Calculated properties

At the r²SCAN level, orthorhombic intermetallic Y4CoNi3 in Pmm2 shows a ħω_p of 2.74 eV, a Fermi velocity vF (rms) of 2.79 ×10⁵ m/s, a λ × ρ0 of 20.7 ×10⁻¹⁶ Ω m², an ωp,min of 1.37 eV, a max. plasma freq. of 3.28 eV and a product of resistivity and electron mean free path along the most favourable axis of 14.6 ×10⁻¹⁶ Ω m².
According to LDA, cubic magnesium zinc yttrium oxide (MgZnY4O8) in F-43m has a cell volume per atom of 13.7 Å³ per atom.
According to r²SCAN, rhombohedral ScNb(BO3)2 in R-3 has a largest atomic magnetic moment of 1.05 Bohr magnetons, a μ_0M_s of 0.00 T and a lowest energy among non-FM spin configurations, referenced to FM of -7 meV per magnetic atom.
According to r²SCAN+U, triclinic NbV3(PO4)6 in P1 has an elastic stiffness C11 of 136 GPa, an elastic stiffness C12 of 11.8 GPa, an elastic stiffness C13 of 47.2 GPa, an elastic stiffness C22 of 129 GPa, an elastic stiffness C23 of 42.9 GPa and an elastic stiffness C33 of 69.7 GPa.
At the LAK level, tetragonal barium cobalt copper nitride (Ba2CoCuN) in P4/mmm (fixed Ba2CoAuN cell) shows a density of electronic states g(E) within roughly 0.2 eV on either side of the Fermi level of 0.527 states/eV per atom and a spin polarisation in the vicinity of the Fermi level of -40.91 %.
According to GGA-PBEsol, rhombohedral intermetallic V3Cr3Au2 in R-3 (2/2 SL) has a volumetric mass density of 11.01 g/cm^3, an average nearest-neighbor distance ⟨dNN⟩ of 2.396 Å, a lattice parameter a of 6.671 Å, a lattice parameter c of 16.50 Å, a mean separation ⟨d⟩ between vanadium and its 14 closest neighbors of 2.765 Å and a mean separation ⟨d⟩ between chromium and its 14 closest neighbors of 2.738 Å.
At the r²SCAN with spin–orbit coupling level, orthorhombic francium sulfide (Fr2S2) in Immm shows a r²SCAN energy gap with spin-orbit interaction of 1.71 eV.
According to r²SCAN+U, cubic rubidium cadmium manganese fluoride (Rb2CdMnF6) in Fm-3m has a conduction-band density-of-states effective mass of 0.51 m_0, an effective density of states in the conduction band at 300 K of 9e+18 cm^-3, a ΔE to next CB (same spin) of 1.58 eV, a hole effective mass mh* of 1.7 m_0, a DOS effective mass m*_DOS (holes) of 3.1 m_0 and an effective density of states in the valence band at 300 K of 1.4e+20 cm^-3.
According to r²SCAN, Hf2GeN in P63/mmc (+2.4% biaxial strain in the (0001) plane, other dimensions held) has a lowest zone-centre optic mode frequency (negative when imaginary) of 60.20 cm-1.
According to r²SCAN+rVV10, orthorhombic Rb2TeSe2 in Cmc21 has a formation energy from the elements of -0.99 eV per atom.
According to r²SCAN, tetragonal intermetallic Fe2RhPt4Cu in P4mm has a μ_0M_s of 0.92 T and a spin polarisation at the Fermi level of -32 %.
At the r²SCAN+rVV10 with HSE06 band edges level, a nitrogen substitutional on tellurium in rhombohedral thallium lutetium telluride (TlLuTe2) in R-3m (Δμ at the growth limit of lowest defect ΔHf) shows a formation energy at the VBM for charge state 0 of 1.28 eV and a formation energy at the VBM for charge state -1 of 1.28 eV.